## rhombohedral AgSe in R-3m
r2SCAN results
calculated energy band gap: 0.00 eV

## Ba3Sn2O7 in I4/mmm, interstitial Sn
HSE06 results
remark: further charges may be stable
(4+/2+) transition level above the valence band: 2.14 eV
(4+/2+) transition level below the conduction band: 1.40 eV
(2+/+) double donor level above the valence band: 3.47 eV
(2+/+) double donor level below the conduction band: 0.07 eV
(+/0) donor level above the valence band: 3.52 eV
(+/0) donor level below the conduction band: 0.02 eV